Simulation summary

At the DFT (r2SCAN) level, Mg3ZrCo8 [R3m] shows an energy above hull of 11 meV/atom, a cohesive energy of 4.12 eV/atom, a states at Fermi level of 0.87 per eV per atom, an unenhanced Sommerfeld coefficient of 24.7 mJ/(mol K²) and a density of 6.55 g/cm³. According to DFT (r2SCAN), La3Ir2PtSn3 [P-62m] has an energy above hull of 40 meV/atom, a cohesive energy of 5.57 eV/atom, a states at Fermi level of 0.41 per eV per atom, an unenhanced Sommerfeld coefficient of 8.64 mJ/(mol K²), a density of 10.72 g/cm³ and a formation energy with spin-orbit coupling of -0.941 eV/atom. According to DFT (r2SCAN), Li2AgAs [P63/mmc] has an energy above hull of 4 meV/atom, a cohesive energy of 2.77 eV/atom, a states at Fermi level of 0.04 per eV per atom, an unenhanced Sommerfeld coefficient of 0.40 mJ/(mol K²) and a density of 4.79 g/cm³. At the DFT (r2SCAN) level, NiIr2 [C2/m] shows an energy above hull of 78 meV/atom, a cohesive energy of 6.24 eV/atom, a states at Fermi level of 1.23 per eV per atom, an unenhanced Sommerfeld coefficient of 8.70 mJ/(mol K²), a density of 18.6 g/cm³ and a formation energy with spin-orbit coupling of 0.053 eV/atom. At the r²SCAN+U level, La2NiRhO6 [C2/m] shows an energy above hull of 10 meV/atom, a states at Fermi level of 0.08 per eV per atom, an unenhanced Sommerfeld coefficient of 1.8 mJ/(mol K²) and a density of 7.27 g/cm³. According to DFT (r2SCAN), Mg4AgIn2 [Cmmm] has an energy above hull of 73 meV/atom, a cohesive energy of 2.16 eV/atom, a states at Fermi level of 0.31 per eV per atom, an unenhanced Sommerfeld coefficient of 5.18 mJ/(mol K²) and a density of 4.57 g/cm³. At the DFT (r2SCAN) level, CaAcMg2 [Fm-3m] shows an energy above hull of 4 meV/atom, a cohesive energy of 2.36 eV/atom, a states at Fermi level of 0.95 per eV per atom, an unenhanced Sommerfeld coefficient of 9.00 mJ/(mol K²), a density of 3.90 g/cm³ and a formation energy with spin-orbit coupling of -0.106 eV/atom. According to DFT (r2SCAN), FeAl [R-3m] has an energy above hull of 11 meV/atom, a cohesive energy of 4.36 eV/atom, a states at Fermi level of 0.57 per eV per atom, an unenhanced Sommerfeld coefficient of 2.68 mJ/(mol K²) and a density of 5.23 g/cm³. Measurements on FeAl (Pm-3m) find a density of 5.6 g/cm³. According to DFT (r2SCAN), HfAgIn [Pmmn] has an energy above hull of 42 meV/atom, a cohesive energy of 4.01 eV/atom, a states at Fermi level of 0.60 per eV per atom, an unenhanced Sommerfeld coefficient of 4.23 mJ/(mol K²), a density of 10.87 g/cm³ and a formation energy with spin-orbit coupling of -0.131 eV/atom. According to DFT (r2SCAN), Sr5Ta5O17 [Pnnm] has an energy above hull of 8 meV/atom, a cohesive energy of 6.89 eV/atom, a states at Fermi level of 0.09 per eV per atom, an unenhanced Sommerfeld coefficient of 5.7 mJ/(mol K²), a density of 7.19 g/cm³ and a formation energy with spin-orbit coupling of -3.296 eV/atom. At the DFT (r2SCAN) level, Ti4VN4 [I4/m] shows an energy above hull of 25 meV/atom, a cohesive energy of 6.45 eV/atom, a states at Fermi level of 0.35 per eV per atom, an unenhanced Sommerfeld coefficient of 7.47 mJ/(mol K²) and a density of 5.35 g/cm³. At the DFT (r2SCAN) level, Ba2Ir3InSn4 [P-4m2] shows an energy above hull of 103 meV/atom, a cohesive energy of 4.53 eV/atom, a states at Fermi level of 0.68 per eV per atom, an unenhanced Sommerfeld coefficient of 16.0 mJ/(mol K²), a density of 9.72 g/cm³ and a formation energy with spin-orbit coupling of -0.426 eV/atom. According to DFT (r2SCAN), Ca3AuZn [C2/m] has an energy above hull of 68 meV/atom, a cohesive energy of 2.66 eV/atom, a states at Fermi level of 0.68 per eV per atom, an unenhanced Sommerfeld coefficient of 8.05 mJ/(mol K²), a density of 4.33 g/cm³ and a formation energy with spin-orbit coupling of -0.434 eV/atom. According to DFT (r2SCAN), MgInSn4 [C2/m] has an energy above hull of 134 meV/atom, a cohesive energy of 2.79 eV/atom, a states at Fermi level of 0.46 per eV per atom, an unenhanced Sommerfeld coefficient of 6.54 mJ/(mol K²), a density of 6.41 g/cm³ and a formation energy with spin-orbit coupling of 0.069 eV/atom. According to DFT (r2SCAN), Au4Be3 [I4/mmm] has an energy above hull of 6 meV/atom, a cohesive energy of 3.70 eV/atom, a states at Fermi level of 0.21 per eV per atom, an unenhanced Sommerfeld coefficient of 3.50 mJ/(mol K²), a density of 14.31 g/cm³ and a formation energy with spin-orbit coupling of -0.141 eV/atom. At the DFT (r2SCAN) level, Ba6AgAu2N [R3] shows an energy above hull of 88 meV/atom, a cohesive energy of 3.14 eV/atom, a states at Fermi level of 0.73 per eV per atom, an unenhanced Sommerfeld coefficient of 17.3 mJ/(mol K²), a density of 5.60 g/cm³ and a formation energy with spin-orbit coupling of -0.469 eV/atom. According to DFT (r2SCAN), Ba2Ag4Sn3Ge [P-4m2] has an energy above hull of 57 meV/atom, a cohesive energy of 3.28 eV/atom, a states at Fermi level of 0.45 per eV per atom, an unenhanced Sommerfeld coefficient of 10.7 mJ/(mol K²), a density of 7.22 g/cm³ and a formation energy with spin-orbit coupling of -0.363 eV/atom. According to DFT (r2SCAN), Ca2FeB10 [Pbam] has an energy above hull of 44 meV/atom, a cohesive energy of 5.84 eV/atom, a states at Fermi level of 0.03 per eV per atom, an unenhanced Sommerfeld coefficient of 0.9 mJ/(mol K²) and a density of 3.07 g/cm³. According to DFT (r2SCAN), Cr2PdAu8 [Immm] has an energy above hull of 73 meV/atom, a cohesive energy of 3.52 eV/atom, a states at Fermi level of 0.29 per eV per atom, an unenhanced Sommerfeld coefficient of 7.6 mJ/(mol K²), a density of 15.44 g/cm³ and a formation energy with spin-orbit coupling of -0.027 eV/atom. At the DFT (r2SCAN) level, Mg2CoZn3 [R-3m] shows an energy above hull of 0.0 meV/atom, a cohesive energy of 2.22 eV/atom, a states at Fermi level of 0.36 per eV per atom, an unenhanced Sommerfeld coefficient of 5.10 mJ/(mol K²) and a density of 5.55 g/cm³. According to r²SCAN+rVV10, Rb2KCu2Br7 [I4/mmm] has an energy above hull of 20 meV/atom, a cohesive energy of 2.97 eV/atom, a states at Fermi level of 0.21 per eV per atom, an unenhanced Sommerfeld coefficient of 5.9 mJ/(mol K²) and a density of 4.31 g/cm³. According to DFT (r2SCAN), Pd8Bi2S [Immm] has an energy above hull of 65 meV/atom, a cohesive energy of 3.87 eV/atom, a states at Fermi level of 0.48 per eV per atom, an unenhanced Sommerfeld coefficient of 12.4 mJ/(mol K²), a density of 11.49 g/cm³ and a formation energy with spin-orbit coupling of -0.161 eV/atom. At the DFT (r2SCAN) level, CaPt3Ga6 [P21/m] shows an energy above hull of 49 meV/atom, a cohesive energy of 4.30 eV/atom, a states at Fermi level of 0.39 per eV per atom, an unenhanced Sommerfeld coefficient of 9.2 mJ/(mol K²), a density of 9.71 g/cm³ and a formation energy with spin-orbit coupling of -0.673 eV/atom. At the DFT (r2SCAN) level, CaPdCuGa [R3m] shows an energy above hull of 66 meV/atom, a cohesive energy of 3.74 eV/atom, a states at Fermi level of 0.45 per eV per atom, an unenhanced Sommerfeld coefficient of 4.24 mJ/(mol K²) and a density of 5.87 g/cm³.